NiAl2 [C2/m, monoclinic] (+1.5% biaxial strain in the (100) plane, other dimensions held) was studied in PET-MAD-S 1.6 (machine-learned potential), where its ΔE vs. the undeformed cell equals 5.128 meV atom⁻¹ and its mean in-plane stress (negative in compression) equals 3.927 GPa.
Within PBEsol+DMFT, RhNiCuZn [F-43m, cubic] is found to have a largest paramagnetic-state d-shell local moment at long times of 0.323 μ_B and a highest instantaneous on-site magnetic moment of the d electrons of 1.077 μ_B.
Within HISS, CH7N7O4 [Pc, monoclinic] (-1% biaxial strain in the (001) plane) (remark: doubtful) is found to have a hole conductivity effective mass (directional harmonic mean) of 3.792 m0.
A missing oxygen atom in Sr3B6O11F2 [P21, monoclinic] (site 2a at 0.31 0.02 0.69) was studied in DD-RSH-CAM (remark: further charges may be stable), where its trap level Et − Ev (2+/0) equals 5.58 eV and its trap depth Ec − Et (2+/0) equals 4.25 eV.
Fm-3m Pt(111) on P63mc PbI2(0001) was studied in r2SCAN+rVV10, where its smallest cross-interface atomic separation equals 2.74 angstrom and its interfacial dipole shift equals 1.19 eV.
MoAu4Ni3 [I4/mmm, tetragonal] (at 6 GPa) was studied in PET-OMat-S (machine-learned potential), where its V/N equals 14.4 Å³/atom.
Within r2SCAN+rVV10, R-3m CdCN2(01-12) on I-4 Cu2ZnSnS4(100) is found to have a work per unit area to separate the interface into two free surfaces of 0.34 J m-2, a smallest cross-interface atomic separation of 1.79 angstrom and an interfacial dipole shift of -1.06 eV.
PtGeSeS2 [C2/m, monoclinic] was studied in HSE06 with spin–orbit coupling, where its intrinsic S(900 K) along the σ_max axis equals -556 uV/K, its intrinsic thermopower along the second most conductive direction at 900 K equals -331 uV/K and its intrinsic S at T = 900 K along the principal axis with the smallest σ equals -455 uV/K.